DFT results

Th3NbN6 (thorium niobium nitride) [Cmc21]; r2SCAN meta-GGA; magnetization M 0.1 μ_B/atom
AgMn2Se4 (silver manganese selenide) [P2/m]; r2SCAN meta-GGA; magnetization M 1.0 μ_B/atom